DFT results

We ran PBEsol on Mn4ScTa (P4/mmm, no. 123) and found that its conventional cell volume (6 atoms) is 80.16 Å³ and its volume per atom is 13.36 Å³.
When beta-mercury(II) sulfide is calculated with SevenNet-l3i5 (machine-learned potential), the conventional cell volume is 216.7 Å³, the number of formula units Z is 4 and the volume per atom is 27.08 Å³.
We ran MACE-MPA-0 (machine-learned potential) on GeZn6O7 (C2/m) and found that its conventional cell volume (28 atoms) is 298.8 Å³ and its volume per atom is 10.67 Å³.
When Al3NiRu (I4mm, no. 107) is calculated with PBEsol, the conventional cell volume (10 atoms) is 130.2 Å³.